formula & space group & functional & result \\
\hline
Ru$_3$Si$_2$ & P$\bar{6}$m2 & LAK & unit cell volume 75.16 Å³; number of formula units Z 1 \\
K3SmAs2S8 & C2/c, monoclinic & SCAN & unit cell volume (Z = 4) 1555 Å³ \\
Li$_2$TiS$_3$ & C2/m & r2SCAN & unit cell volume 393.8 Å³; number of formula units Z 4 \\
Tm4Pt17Al3 & Pmmm & r2SCAN & unit cell volume (Z = 1) 383.8 Å³; volume per atom 15.99 Å³ \\
Ti$_2$ZnAl$_3$ & P6$_3$/mmc & PET-OMAD-S (machine-learned potential) & unit cell volume (Z = 2) 183.5 Å³; volume per atom 15.29 Å³ \\
MgIn$_2$SnN$_4$ & I$\bar{4}$2m & PBEsol & unit cell volume 235.4 Å³; number of formula units Z 2 \\
pyrite palladium diselenide & - & PET-OMat-S (machine-learned potential) & unit cell volume 247.7 Å³; number of formula units Z 4; volume per atom 20.65 Å³ \\
Nb$_2$Ru$_3$Sn$_2$ & R3m & r2SCAN & unit cell volume (hexagonal axes) 368.4 Å³; number of formula units Z 3 \\
VWSi$_2$ & Pmma & r2SCAN & unit cell volume (56 atoms) 768.9 Å³ \\
BiSb$_3$S$_2$Te$_4$ & Cm & PET-MAD-S 1.6+D3(BJ) (machine-learned potential) & unit cell volume 607.4 Å³; number of formula units Z 2 \\
YLuAl2O6 & P-3m1 & PBEsol & unit cell volume (10 atoms) 114.8 Å³; volume per atom 11.48 Å³ \\
MgSb2Te4 & R-3m & r2SCAN+rVV10 & unit cell volume (hexagonal axes) 654.6 Å³; number of atoms in the cell 21 \\
CdZn$_3$SeTe$_3$ & Amm2 & r2SCAN+SOC & unit cell volume 458.0 Å³; number of atoms in the cell 16 \\
SrSbO3 & C2/m & PBEsol & unit cell volume (Z = 4) 285.3 Å³ \\
Cs$_3$NiO$_2$(O$_2$)$_2$ & P$\bar{1}$ & r2SCAN+U & unit cell volume 464.0 Å³; number of formula units Z 2 \\
Mn$_2$InO$_4$ & I4$_1$/amd & r2SCAN+U & unit cell volume (28 atoms) 341.3 Å³; volume per atom 12.19 Å³ \\